Calculated properties

At the r²SCAN level, La3Si4 (Immm) (remark: the magnetic order is undecided) shows a net moment per formula unit of 0.60 μB. According to PBEsol, FeCo2S4 (C2/m) (remark: another spin order may be lower) has a net moment per formula unit of 1.1 μB. At the r²SCAN level, Mn5Ni3As4 (Pm) shows a net moment per formula unit of 13.02 μB. According to r²SCAN, FeGa2Se4 (P-42m) has a net moment per formula unit of 0.00 μB.